We ran r2SCAN meta-GGA on ScIrO4 (space group P21/c) and found that its max. atomic moment is 0.68 μB, its μ_0M_s is 0.00 T and its energy gain of the FM state over the most stable alternative spin configuration is -47 meV per magnetic atom. We ran r2SCAN + spin-orbit coupling on HfMnCo<sub>2</sub> (space group P4/mmm, #123) and found that its orbital moment μ<sub>L</sub> of Co for spins parallel to the c axis is 0.044 μB and its orbital moment of Co for a-axis magnetisation is 0.048 μB.